Calculated properties

| crystal | symmetry | case | functional | remark | result |
|---|---|---|---|---|---|
| orthorhombic Mo₂C | Pbcn | - | r2SCAN | - | elastic stiffness constant C44 148 GPa; elastic stiffness constant C55 172 GPa; elastic stiffness constant C66 187 GPa |
| tetragonal BeZnGe₂As₄ | I4̄ | - | r2SCAN | - | avg. Bader charge (Be) 1.57 e; avg. Bader charge (Zn) 0.56 e; avg. Bader charge (Ge) 0.52 e; avg. Bader charge (As) -0.79 e |
| tetragonal LaYIr₂B₂N₂ | P4mm | - | PET-OMat-S (machine-learned potential) | without LO-TO splitting | highest Γ-point phonon frequency 945 cm-1 |
| Ba6AgS5 | C2/m | (131) surface | r²SCAN+rVV10 | - | vacuum work function 1.9 eV |
| Ti2V4Al3C3 | C2/c | - | r2SCAN | - | minimum V–C interatomic distance 2.01 Å; minimum Ti–C interatomic distance 2.10 Å; minimum V–Al interatomic distance 2.75 Å |
| hexagonal ScZrMn₃Co | P6₃mc | - | r2SCAN | the magnetic order is undecided | total magnetic moment per atom 0.5 Bohr magnetons per atom |
| monoclinic ordered CsTe₀.₅S₁.₅ | P2₁/c | - | r²SCAN+rVV10 | - | convex hull distance ΔE_hull 0.0 meV/atom; cohesive energy 3.14 eV atom⁻¹; mass density 3.74 g/cm^3; spin-orbit-corrected formation energy per atom -0.916 eV atom⁻¹ |
| AuPt2Sn | P4/mmm | - | HSE06 | - | softest optical mode frequency at q = 0 (negative if unstable) 64.70 cm-1 |